Simulation summary

Formula & Symmetry & Theory & Remark & Result \\
\hline
Hf$_3$TiO$_8$ & #38 & PBE & - & volume of the conventional unit cell (24 atoms) 263.8 Å³ \\
Ga$_2$AlIn$_2$Sb$_5$ & #160 & r2SCAN+SOC & - & volume of the conventional unit cell (hexagonal axes, 30 atoms) 944.3 Å³; volume per atom 31.48 Å³ \\
Hg$_5$Se$_2$Te$_3$ & #119 & r2SCAN & - & volume of the conventional unit cell (20 atoms) 663.6 Å³ \\
NaTl$_2$GaSb$_2$ & #72 & r2SCAN+rVV10 & - & volume of the conventional unit cell (24 atoms) 692.4 Å³ \\
Rb$_2$NbSeBr$_3$Cl$_2$ & #42 & PET-MAD-S 1.6 (machine-learned potential) & - & volume of the conventional unit cell 1128 Å³; number of atoms in the cell 36 \\
Fe$_2$Co$_{21}$B$_6$ & #225 & MACE-MPA-0 (machine-learned potential) & - & volume of the conventional unit cell (116 atoms) 1138 Å³; volume per atom 9.809 Å³ \\
rock-salt ZrC & Fm-3m & PBE & - & volume of the conventional unit cell 104.5 Å³; number of atoms in the cell 8; volume per atom 13.06 Å³ \\
V$_2$CrFe$_9$ & #123 & r2SCAN & doubtful & volume of the conventional unit cell 143.9 Å³; number of atoms in the cell 12 \\